Simulation summary

Q: What does G0W0 from r²SCAN give for Au₂Al₃ (P3̄m1)?
A: The τe at 2 eV (G₀W₀) is 13.8 fs, the G0W0 electron inelastic mean free path at 2 eV is 13.2 nm, the G0W0 electron inelastic mean free path at 5 eV is 2.4 nm, the G0W0 hole lifetime at 2 eV is 13.8 fs and the hole IMFP at 2 eV (G0W0) is 14.4 nm.

Q: What does r²SCAN+rVV10 give for Li₃LaAt₆ (C2/m)?
A: The magnetic moment per atom is 0.00 μB per atom.

Q: What does hybrid DFT (HSE06) give for Ge vacancy in Ag2HgGeS4 (Pc) (remark: further charges may be stable)?
A: The (2+/0) level relative to the valence band maximum is 1.04 eV, the (2+/0) level's depth below the conduction band minimum is 0.49 eV, the (0/2-) level relative to the valence band maximum is 1.12 eV and the (0/2-) level's depth below the conduction band minimum is 0.41 eV.

Task: estimate the GFN1-xTB (tight binding) result for TiSSe (I2₁2₁2₁) (+1% uniaxial deformation along [010]) (remark: doubtful: it relaxed to a cell whose proportions differ from the given one's by over 8%).
Answer: reciprocal of the direction-averaged inverse hole effective mass 3.224 m0, strain energy 0.091 meV atom⁻¹ and applied uniaxial stress (σ > 0 for tension) 0.119 GPa

Task: estimate the DFT (r2SCAN) result for HfTi₂N (Cmmm).
Answer: maximum phonon energy 81 meV

Q: What does r²SCAN+U give for RbVF₄ (Cmmm)?
A: The per-atom electron population of the occupied Rb(4p) states is 6.0, the normalized first moment of the occupied Rb 4p projected density of states about the VBM is -10.36 eV, the per-atom electron population of the occupied V(3d) states is 2.9, the normalized first moment of the occupied V 3d projected density of states about the VBM is -2.47 eV, the per-atom electron population of the occupied F(2p) states is 5.7 and the normalized first moment of the occupied F 2p projected density of states about the VBM is -4.78 eV.

Task: estimate the hybrid DFT (HSE06) result for Li on Zn's site next to Sn on Ga's site in InGaZnO4 (P2/m) (an ordered alloy).
Answer: pair binding energy for EF at the VBM (energy cost of separating the pair) -0.09 eV, pair binding energy for EF at midgap (energy cost of separating the pair) 0.49 eV, pair binding energy for EF at the CBM (energy cost of separating the pair) 0.49 eV and pair binding energy for neutral defects (energy cost of separating the pair) 2.87 eV

Task: estimate the DFT (r2SCAN) result for TaPdAu₄ (C2/m).
Answer: Au–Au nearest-neighbor distance 2.77 angstrom, minimum palladium–gold bond distance d_min 2.83 angstrom and minimum tantalum–gold bond distance d_min 2.85 angstrom